With r2SCAN+rVV10, we obtain for triclinic C₁₀H₁₀CuN₆O₆ (P1̄, no. 2) an electric field gradient (EFG) Vzz at copper nuclei of -7.73 ×10²¹ V/m², a (Vxx − Vyy)/Vzz at the Cu site of 0.67, an abs(CQ) for Cu of 41.1 MHz and a frequency of the uppermost Cu NQR line of 22.0 MHz.
With r2SCAN, we obtain for tetragonal CsNa₂Cd₂F₇ (I4/mmm, no. 139) an electric field gradient (EFG) Vzz at cesium nuclei of -3.10 ×10²¹ V/m², a (Vxx − Vyy)/Vzz at the Cs site of 0.00, an abs(CQ) for Cs of 0.257 MHz, a frequency of the uppermost Cs NQR line of 0.055 MHz, an electric field gradient (EFG) Vzz at sodium nuclei of 0.54 ×10²¹ V/m² and a (Vxx − Vyy)/Vzz at the Na site of 0.00.
With r2SCAN+rVV10, we obtain for orthorhombic Fr₂KInSb₂ (Ibam, no. 72) an electric field gradient (EFG) Vzz at francium nuclei of -15.6 ×10²¹ V/m², a (Vxx − Vyy)/Vzz at the Fr site of 0.32, an electric field gradient (EFG) Vzz at potassium nuclei of 2.25 ×10²¹ V/m², a (Vxx − Vyy)/Vzz at the K site of 0.78, an abs(CQ) for K of 3.28 MHz and a frequency of the uppermost K NQR line of 1.79 MHz.
With r2SCAN, we obtain for tetragonal HfNbMoZn (P4mm, no. 99) an electric field gradient (EFG) Vzz at zinc nuclei of -2.01 ×10²¹ V/m², a (Vxx − Vyy)/Vzz at the Zn site of 0.00, an abs(CQ) for Zn of 5.93 MHz and a frequency of the uppermost Zn NQR line of 1.78 MHz.
With r2SCAN, we obtain for hexagonal Zr₃CoNiPdAl₃ (P6̄, no. 174) an electric field gradient (EFG) Vzz at zirconium nuclei of 3.94 ×10²¹ V/m², a (Vxx − Vyy)/Vzz at the Zr site of 0.16, an abs(CQ) for Zr of 16.8 MHz, a frequency of the uppermost Zr NQR line of 5.01 MHz, an electric field gradient (EFG) Vzz at cobalt nuclei of 7.94 ×10²¹ V/m² and a (Vxx − Vyy)/Vzz at the Co site of 0.01.
With r2SCAN, we obtain for Th3MoN6 (Cmc21) an electric field gradient (EFG) Vzz at molybdenum nuclei of -13.8 ×10²¹ V/m², a (Vxx − Vyy)/Vzz at the Mo site of 0.19, an abs(CQ) for Mo of 7.36 MHz and a frequency of the uppermost Mo NQR line of 2.19 MHz.
Calculations on Mn2NiZnN (P4/mmm) with r2SCAN yield an electric field gradient (EFG) Vzz at manganese nuclei of -8.87 ×10²¹ V/m², a (Vxx − Vyy)/Vzz at the Mn site of 0.08, an abs(CQ) for Mn of 70.7 MHz, a frequency of the uppermost Mn NQR line of 21.2 MHz, an electric field gradient (EFG) Vzz at nickel nuclei of -0.37 ×10²¹ V/m² and a (Vxx − Vyy)/Vzz at the Ni site of 0.65.
Calculations on tetragonal Y₄Mg₃Ag (P4/mmm, no. 123) with r2SCAN yield an electric field gradient (EFG) Vzz at silver nuclei of -3.35 ×10²¹ V/m² and a (Vxx − Vyy)/Vzz at the Ag site of 0.00.
Calculations on orthorhombic UAu₂Al (Pnma, no. 62) with r2SCAN yield an electric field gradient (EFG) Vzz at aluminum nuclei of -0.46 ×10²¹ V/m², an abs(CQ) for Al of 1.62 MHz and a frequency of the uppermost Al NQR line of 0.480 MHz.
Calculations on YMoGe (Pnma) with r2SCAN yield an electric field gradient (EFG) Vzz at germanium nuclei of -1.42 ×10²¹ V/m², a (Vxx − Vyy)/Vzz at the Ge site of 0.79, an abs(CQ) for Ge of 6.74 MHz and a frequency of the uppermost Ge NQR line of 1.06 MHz.
Calculations on Sr2Zn3Ga4Sn (P-4m2) with r2SCAN yield an electric field gradient (EFG) Vzz at strontium nuclei of 2.34 ×10²¹ V/m², a (Vxx − Vyy)/Vzz at the Sr site of 0.72, an abs(CQ) for Sr of 17.3 MHz, a frequency of the uppermost Sr NQR line of 2.76 MHz, an electric field gradient (EFG) Vzz at tin nuclei of -9.82 ×10²¹ V/m² and a (Vxx − Vyy)/Vzz at the Sn site of 0.00.
With r2SCAN, we obtain for BaSrNb2O6 (P4/mmm) an electric field gradient (EFG) Vzz at barium nuclei of 0.61 ×10²¹ V/m², a (Vxx − Vyy)/Vzz at the Ba site of 0.00, an abs(CQ) for Ba of 3.50 MHz, a frequency of the uppermost Ba NQR line of 1.75 MHz, an electric field gradient (EFG) Vzz at strontium nuclei of -0.30 ×10²¹ V/m² and a (Vxx − Vyy)/Vzz at the Sr site of 0.00.
With r2SCAN, we obtain for monoclinic Zr₄NiSi₄ (C2/m, no. 12) an electric field gradient (EFG) Vzz at nickel nuclei of -3.86 ×10²¹ V/m², a (Vxx − Vyy)/Vzz at the Ni site of 0.71, an abs(CQ) for Ni of 15.1 MHz and a frequency of the uppermost Ni NQR line of 8.17 MHz.
With r2SCAN, we obtain for Ba2PtIn6 (P-3m1) an electric field gradient (EFG) Vzz at barium nuclei of 0.36 ×10²¹ V/m², a (Vxx − Vyy)/Vzz at the Ba site of 0.00, an abs(CQ) for Ba of 2.05 MHz, a frequency of the uppermost Ba NQR line of 1.03 MHz, an electric field gradient (EFG) Vzz at indium nuclei of -11.7 ×10²¹ V/m² and a (Vxx − Vyy)/Vzz at the In site of 0.17.
Calculations on orthorhombic ScAm₂TaO₇ (Imma, no. 74) with r2SCAN yield an electric field gradient (EFG) Vzz at scandium nuclei of 4.82 ×10²¹ V/m², a (Vxx − Vyy)/Vzz at the Sc site of 0.37, an abs(CQ) for Sc of 25.7 MHz, a frequency of the uppermost Sc NQR line of 5.42 MHz, an electric field gradient (EFG) Vzz at tantalum nuclei of 28.7 ×10²¹ V/m² and a (Vxx − Vyy)/Vzz at the Ta site of 0.36.
With r2SCAN+rVV10, we obtain for monoclinic KTl₂BrF₂ (P2₁/m, no. 11) an electric field gradient (EFG) Vzz at potassium nuclei of 1.55 ×10²¹ V/m², a (Vxx − Vyy)/Vzz at the K site of 0.17, an abs(CQ) for K of 2.27 MHz, a frequency of the uppermost K NQR line of 1.14 MHz, an electric field gradient (EFG) Vzz at bromine nuclei of 6.64 ×10²¹ V/m² and a (Vxx − Vyy)/Vzz at the Br site of 0.31.
Calculations on tetragonal niobium oxytribromide (NbOBr₃) (P4̄2₁m, no. 113) with r2SCAN+rVV10 yield an electric field gradient (EFG) Vzz at niobium nuclei of -21.3 ×10²¹ V/m², a (Vxx − Vyy)/Vzz at the Nb site of 0.18, an abs(CQ) for Nb of 165 MHz, a frequency of the uppermost Nb NQR line of 27.4 MHz, an electric field gradient (EFG) Vzz at oxygen nuclei of -1.67 ×10²¹ V/m² and a (Vxx − Vyy)/Vzz at the O site of 0.32.
Calculations on rhombohedral Sc₂FeZn₃ (R3̄m, no. 166) with r2SCAN yield an electric field gradient (EFG) Vzz at scandium nuclei of 1.91 ×10²¹ V/m², a (Vxx − Vyy)/Vzz at the Sc site of 0.00, an abs(CQ) for Sc of 10.2 MHz, a frequency of the uppermost Sc NQR line of 2.18 MHz, an electric field gradient (EFG) Vzz at iron nuclei of -2.66 ×10²¹ V/m² and a (Vxx − Vyy)/Vzz at the Fe site of 0.00.
Calculations on Ca2ScIn3 (Cmmm) with r2SCAN yield an electric field gradient (EFG) Vzz at scandium nuclei of -0.68 ×10²¹ V/m², a (Vxx − Vyy)/Vzz at the Sc site of 0.87, an abs(CQ) for Sc of 3.59 MHz and a frequency of the uppermost Sc NQR line of 0.708 MHz.
Calculations on triclinic C₂₄H₂₂CuN₄O₈ (P1̄, no. 2) with r2SCAN+rVV10 yield an electric field gradient (EFG) Vzz at copper nuclei of 4.81 ×10²¹ V/m², a (Vxx − Vyy)/Vzz at the Cu site of 0.60, an abs(CQ) for Cu of 25.6 MHz and a frequency of the uppermost Cu NQR line of 13.5 MHz.
Calculations on orthorhombic CaAgAu (Imm2, no. 44) with r2SCAN yield an electric field gradient (EFG) Vzz at silver nuclei of 7.68 ×10²¹ V/m² and a (Vxx − Vyy)/Vzz at the Ag site of 0.24.
Calculations on tetragonal Zr₅Zn₂Bi (I4/mcm, no. 140) with r2SCAN yield an electric field gradient (EFG) Vzz at zinc nuclei of 2.25 ×10²¹ V/m², a (Vxx − Vyy)/Vzz at the Zn site of 0.74, an abs(CQ) for Zn of 6.63 MHz, a frequency of the uppermost Zn NQR line of 1.83 MHz, an electric field gradient (EFG) Vzz at bismuth nuclei of 11.9 ×10²¹ V/m² and a (Vxx − Vyy)/Vzz at the Bi site of 0.00.
Calculations on cubic HfTaV₄ (F4̄3m, no. 216) with r2SCAN yield an electric field gradient (EFG) Vzz at hafnium nuclei of 0.00 ×10²¹ V/m², an electric field gradient (EFG) Vzz at tantalum nuclei of 0.00 ×10²¹ V/m², an electric field gradient (EFG) Vzz at vanadium nuclei of 2.25 ×10²¹ V/m², a (Vxx − Vyy)/Vzz at the V site of 0.00, an abs(CQ) for V of 2.83 MHz and a frequency of the uppermost V NQR line of 0.606 MHz.
With r2SCAN, we obtain for hexagonal Hf₆Ge₂B (P6̄2m, no. 189) an electric field gradient (EFG) Vzz at germanium nuclei of 4.66 ×10²¹ V/m², a (Vxx − Vyy)/Vzz at the Ge site of 0.00, an abs(CQ) for Ge of 22.1 MHz, a frequency of the uppermost Ge NQR line of 3.68 MHz, an electric field gradient (EFG) Vzz at boron nuclei of -0.99 ×10²¹ V/m² and a (Vxx − Vyy)/Vzz at the B site of 0.00.